Calculated properties

| Crystal | Symmetry | Case | Theory | Total magnetization for charge state q = +1 [Bohr magnetons] | Total magnetization for charge state q = 0 [Bohr magnetons] |
|---|---|---|---|---|---|
| diamond cubic Si | Fd-3m | Se on Si's site next to interstitial H | HSE06 | 0 | 1 |